Simulation summary

Within DFT (PBEsol), HgSnSeTe (P4/mmm, #123) is found to have a volume of the unit cell (4 atoms) of 106.8 Å³ and a volume per atom of 26.71 Å³.
NdNiSi₂ (Cmcm, #63) was studied in DFT (r2SCAN), where its volume of the unit cell equals 274.7 Å³ and its number of formula units Z equals 4.
Within DFT (r2SCAN), MgAgF4 (P21/c) is found to have a volume of the unit cell of 145.2 Å³, a number of atoms in the cell of 12 and a volume per atom of 12.10 Å³.
TaW₇N₈ (Fmm2, #42) was studied in PET-OMat-S (machine-learned potential), where its volume of the unit cell (Z = 4) equals 668.7 Å³ and its volume per atom equals 10.45 Å³.
Hf₃Ru₄Sb (R-3m, #166) was studied in SevenNet-0 (machine-learned potential), where its volume of the unit cell (hexagonal axes) equals 408.2 Å³ and its number of atoms in the cell equals 24.
Within r²SCAN+rVV10, BaAu₂F₁₂ (P1, #1) is found to have a volume of the unit cell (Z = 1) of 223.0 Å³ and a volume per atom of 14.87 Å³.
CaY₂As₂ (P4/mbm, #127) was studied in DFT (PBEsol), where its volume of the unit cell equals 235.9 Å³ and its number of atoms in the cell equals 10.
Within r²SCAN+rVV10, Sb (Cmce, #64) is found to have a volume of the unit cell of 255.8 Å³, a number of atoms in the cell of 8 and a volume per atom of 31.98 Å³.
natisite-type Li₂TiGeO₅ was studied in revPBE, where its volume of the unit cell equals 207.4 Å³, its number of formula units Z equals 2 and its volume per atom equals 11.52 Å³.
La₂Pd₄CuGa₃ (P-4m2, #115) was studied in DFT (PBEsol), where its volume of the unit cell (Z = 1) equals 187.7 Å³ and its volume per atom equals 18.77 Å³.
Within DFT (r2SCAN), Nd₁₂ScMg₄₅ (R3m, #160) is found to have a volume of the unit cell (hexagonal axes) of 4498 Å³ and a number of atoms in the cell of 174.
MoNbN₂ (P4/mmm, #123) was studied in RPBE, where its volume of the unit cell (4 atoms) equals 42.80 Å³.